r²SCAN+rVV10 run on PbTiO3(100) [P4mm] deposited on MgF2(110) [P42/mnm] finished: work of separation per unit area = 0.81 J/m2, shortest interatomic distance across the interface = 2.00 angstrom, interfacial dipole = -0.86 eV
r²SCAN+rVV10 with HSE06 band edges run on 1T-zirconium(IV) selenide, V_Se, optimal growth conditions for forming the defect (remark: further charges may be stable) finished: defect formation energy ΔHD,q (q = +2, EF = EV) = 0.46 eV, defect formation energy ΔHD,q (q = +1, EF = EV) = 1.39 eV, defect formation energy ΔHD,q (q = 0, EF = EV) = 2.35 eV
r²SCAN run on Fe1 Ga4 Ni1 Sc2 (space group Amm2) finished: Drude plasma frequency = 3.41 eV, square root of the mean-square Fermi velocity = 3.98 ×10⁵ m/s, resistivity–mean free path product (ρλ) = 18.8 ×10⁻¹⁶ Ω m², lowest plasma frequency ωp = 2.86 eV, Drude plasma energy (maximum over directions) = 3.81 eV, ρ × λ (best axis) = 16.1 ×10⁻¹⁶ Ω m²
GGA-PBEsol run on N4 Si1 Sn1 Zn2 (space group I-4), (001) plane strained biaxially by +2%, remaining dimensions unchanged (remark: without LO-TO splitting) finished: maximum zone-center phonon frequency (no LO-TO splitting) = 744 1/cm
PET-OMat-S (machine-learned potential) run on RbScGeBr2Cl4 (space group C2) finished: shear sound speed (polycrystalline) = 1.362 km/s, elastic Debye temperature θD = 140.2 K
r²SCAN run on manganese(II) hexacyanoosmate(II) (space group P-31m), evaluated at temperature T = 300 K finished: third-order anharmonic force in classically sampled thermal configurations as a percent of the harmonic force = 15
r²SCAN run on O7 Ti2 Zn3 (space group Cmc21), evaluated at temperature T = 300 K finished: frequency below which phonons contribute 50% of κL in 100 nm grains = 75 1/cm, frequency below which phonons contribute 90% of κL in 100 nm grains = 282 1/cm
r²SCAN+rVV10 run on Be1 Cs2 Rb2 Sb2 (space group R-3m) finished: antimony electric field gradient (Vzz) = -3.12 ×10²¹ V/m², quadrupole asymmetry parameter for antimony = 0.00, modulus of the antimony nuclear quadrupole coupling e²Qq/h = 41.0 MHz, highest pure quadrupole resonance frequency of antimony = 12.3 MHz
r²SCAN+rVV10 run on Ag1 Al4 Ir2 Ni1 (space group Cmmm) finished: average DOS within approximately ±0.2 eV of the Fermi level = 0.288 states/eV per atom
r²SCAN run on La1 O24 Y15 (space group C2) finished: average volume of lanthanum atoms by Bader partitioning = 19.1 Å³, average volume of yttrium atoms by Bader partitioning = 13.0 Å³, average volume of oxygen atoms by Bader partitioning = 16.3 Å³
r²SCAN run on KSi2N3 (space group Cmc21), at 600 K finished: third-order anharmonic force in classically sampled thermal configurations as a percent of the harmonic force = 16, percent of heat-carrying phonon scattering due to four-phonon processes = 7, percentage contribution of tunneling to thermal conductivity = 2
r²SCAN+rVV10 run on B1 Os3 Pa1 (space group P63/mmc) finished: mass per unit volume = 18.24 g/cm3, energy above the convex hull of competing phases = 89 meV/atom, cohesive energy per atom = 8.12 eV atom⁻¹, D(EF) = 0.27 per eV per atom
r²SCAN+rVV10 with HSE06 band edges run on vanadia (space group Pnma), Si_V, 4c site (0.07, 0.25, 0.11) (remark: further charges may be stable) finished: unpaired-spin count for q = +2 = 1, unpaired-spin count for q = 0 = 1, unpaired-spin count for q = -1 = 0.00
r²SCAN run on BaSrCaFeO6 (space group F-43m) (remark: without LO-TO splitting) finished: maximum zone-center phonon frequency (no LO-TO splitting) = 729 1/cm
r²SCAN run on BaSr2Ca3 (space group P4/mmm) finished: calculated energy band gap = 0.00 eV
r²SCAN run on BaRh5P2 (space group Immm) finished: Drude plasma frequency = 3.52 eV, square root of the mean-square Fermi velocity = 4.72 ×10⁵ m/s, resistivity–mean free path product (ρλ) = 20.0 ×10⁻¹⁶ Ω m², lowest plasma frequency ωp = 3.09 eV, Drude plasma energy (maximum over directions) = 3.92 eV, ρ × λ (best axis) = 16.3 ×10⁻¹⁶ Ω m²